First-principles data

In<sub>2</sub>Pt<sub>9</sub>Nb [P4/mmm] / r2SCAN meta-GGA / bulk modulus K 231 GPa
Zn<sub>4</sub>MoTi [F-43m] / r2SCAN meta-GGA / bulk modulus K 152 GPa
glaserite K<sub>3</sub>NaS<sub>2</sub>O<sub>8</sub> / r2SCAN meta-GGA / bulk modulus K 38 GPa
Tm5Ir2 [C2/c] / r2SCAN meta-GGA / bulk modulus K 79 GPa
AlRhTi [P-62m] / r2SCAN meta-GGA / bulk modulus K 173 GPa
monoclinic Mg3Sr3SeTeS4 [C2, monoclinic] / PET-MAD-S 1.6 (machine-learned potential) / bulk modulus K 53 GPa
SnMgK<sub>2</sub> [P6<sub>3</sub>/mmc] / r2SCAN meta-GGA / bulk modulus K 15 GPa
BiMnS2Br [C2/m] / r2SCAN meta-GGA / bulk modulus K 42 GPa
Au<sub>2</sub>YMg [P6<sub>3</sub>/mmc] / DFT (PBEsol) / bulk modulus K 96 GPa
Pd<sub>2</sub>CsF<sub>5</sub> [Imma] / r2SCAN meta-GGA / bulk modulus K 40 GPa
HfZrC [C2/m] / r2SCAN meta-GGA / bulk modulus K 130 GPa
CuCo<sub>9</sub>WNb [R3m] / DFT (PBEsol) / bulk modulus K 251 GPa
WCo<sub>5</sub>Si<sub>4</sub> [P4/mmm] / r2SCAN meta-GGA / bulk modulus K 250 GPa
Ga<sub>4</sub>Au<sub>3</sub>RhLa<sub>2</sub> [P-4m2] / r2SCAN meta-GGA / bulk modulus K 106 GPa
Y<sub>4</sub>LaBaO<sub>8</sub> [Pmn2<sub>1</sub>] / DFT (PBEsol) / bulk modulus K 128 GPa
Sc<sub>6</sub>CN<sub>2</sub>S<sub>3</sub> [C2/m] / r2SCAN meta-GGA / bulk modulus K 143 GPa
Ag<sub>3</sub>Ni [Pmmm] / DFT (PBEsol) / bulk modulus K 137 GPa
Co<sub>24</sub>Fe<sub>5</sub> [I-43m] / r2SCAN meta-GGA / bulk modulus K 210 GPa
Ni<sub>6</sub>HfGe<sub>4</sub> [P-6m2] / r2SCAN meta-GGA / bulk modulus K 181 GPa
Pb<sub>2</sub>Hg<sub>4</sub>O<sub>19</sub>N<sub>6</sub> [Fd-3m] / r2SCAN meta-GGA / bulk modulus K 41 GPa
Au<sub>3</sub>Ag<sub>4</sub>Pt [C2/m] / r2SCAN meta-GGA / bulk modulus K 139 GPa
In<sub>4</sub>MgCa<sub>3</sub> [P4/mmm] / MACE-MPA-0 (machine-learned potential) / bulk modulus K 32 GPa
CaC<sub>2</sub>O<sub>4</sub> [Pmna] / r2SCAN meta-GGA / bulk modulus K 52 GPa
CaSrGe<sub>2</sub>N<sub>4</sub> [I-4] / r2SCAN meta-GGA / bulk modulus K 123 GPa